1. L12 TiPd₃ in Pm-3m, No. 221: mBEEF unit-cell volume 58.12 Å³, number of atoms in the cell 4, volume per atom 14.53 Å³
2. D03 triiron silicide: PET-OMat-S (machine-learned potential) unit-cell volume (16 atoms) 173.7 Å³